DFT results

monoclinic YScSe3 [C2] | r2SCAN+rVV10 | hull distance 25 meV per atom | cohesive energy of the solid 5.39 eV/atom | D_calc 4.76 g/cm3
Sc2Rh2Ga3Ge [Cm] | DFT-r2SCAN | G 49.2 GPa | E-modulus 131 GPa | Poisson's ratio ν 0.33 | D_calc 7.29 g/cm3 | bulk modulus −V(∂P/∂V) 128 GPa | A^U 1.1
Cs2PdS2 [Immm] | DFT-r2SCAN | lowest zone-centre optic mode frequency (negative when imaginary) 45.05 cm⁻¹ | Tr(κL)/3 at 300 K 3.668 W/m-K | κl,avg (300 K, no isotope scattering) 3.708 W/m-K
cubic ordered Sr0.75Ca0.25O [Pm-3m] | DFT (LDA) | me* 0.49 m_e
triclinic ReCO4N3H6 [P-1] | r2SCAN+rVV10 shifted to the HSE06 gap | static index of refraction (electronic only) 1.80 | optical dielectric constant 3.23 | RI at 589 nm 1.83 | long-wavelength refractive-index anisotropy 0.119 | birefringence at 589 nm 0.125 | Vd 33
orthorhombic PuI2Br [Immm] | r2SCAN+rVV10 | in-plane conduction-band effective mass 4.0 m_e | electron DOS effective mass 9.6 m_e | effective density of states at the conduction band edge at 300 K 7.4e+20 cm^-3 | splitting between the lowest CB and the next like-spin CB 0.00 eV | energy distance to the bottom of the conduction band of opposite spin 1.70 eV | hole effective mass 4.9 m_e
half-Heusler ScNiSb | derived from AMSET without the carriers' screening of phonons (r2SCAN's bands fitted to HSE06's, with spin-orbit coupling), and from the phonons' Boltzmann equation (r2SCAN) | dimensionless figure of merit at 600 K, optimized over hole concentration, with the phonon thermal conductivity scaled from 300 K 0.353
orthorhombic BiO(NO3) [Ibca], (001) surface plane | r2SCAN+rVV10 | E_vac − E_CBM (semilocal DFT) 5.83 eV | surface ionisation energy I at the semilocal level 8.75 eV
tetragonal Fe9Co2Pd [P4/mmm] | DFT-r2SCAN | calculated band gap Eg 0.00 eV
tetragonal Ce2PoO2 [I4/mmm] | DFT-HSE06 | calculated band gap Eg 2.19 eV
FeRh3Al2 [P4/mmm], +3% uniaxial strain along [100], other dimensions held | PBEsol+DMFT | maximum long-time d-shell magnetic moment in the paramagnetic phase 2.994 μB | largest instantaneous d-shell magnetic moment 3.115 μB
C11H11NO4 [P21] | r2SCAN+rVV10 | per-atom electron population of the occupied C(2p) states 2.6 | VBM-referenced center of mass of the occupied C 2p partial DOS -4.57 eV | per-atom electron population of the occupied H(1s) states 0.7 | VBM-referenced center of mass of the occupied H 1s partial DOS -5.23 eV | per-atom electron population of the occupied O(2p) states 4.4 | VBM-referenced center of mass of the occupied O 2p partial DOS -3.69 eV
I4/mcm Mo5Si3(100)/I4/mcm W5Si3(100), fit 3 | r2SCAN+rVV10 | W_sep 5.72 J m-2 | minimum interfacial distance 2.51 Å | contact potential -0.258 eV
orthorhombic Ti5WRu6 [Immm] | DFT-r2SCAN | imaginary dielectric function ε2 (interband only) at 3 eV 30 | imaginary dielectric function ε2 (interband only) at 5 eV 15
rhombohedral BeHg4S4Te [R3m] | r2SCAN+D4 | heat of formation -0.30 eV/atom
triclinic Au4SiSb [P-1] | DFT-r2SCAN | (ρλ)_max (worst transport axis) 30.7 ×10⁻¹⁶ Ω m²